[PET-MAD-S 1.6+D3(BJ) (machine-learned potential)] C14H24Si2 in C2/m: unit cell volume = 767.6 Å³, number of formula units Z = 2
[GGA-PBEsol] GaIn3O6 in Pm: conventional cell volume = 124.8 Å³, number of formula units Z = 1, volume per atom = 12.48 Å³
[N12] SrCaCu2O4 in I4/mmm: unit cell volume = 196.7 Å³, number of formula units Z = 2
[LDA] W3Al in Pm-3n: cell volume V (Z = 2) = 119.0 Å³
[GGA-PBEsol] B7N3P3As in Imm2: unit cell volume = 258.0 Å³, number of formula units Z = 2
[HSE06+D3] SbB31N32 in Imm2: volume of the conventional unit cell = 1180 Å³, number of formula units Z = 2, volume per atom = 9.220 Å³
[GGA-PBEsol] HfSiO4 in P21: unit-cell volume (Z = 2) = 121.9 Å³, volume per atom = 10.16 Å³
[r²SCAN] SrPtCuZn in R3m: unit-cell volume (hexagonal axes, Z = 3) = 257.3 Å³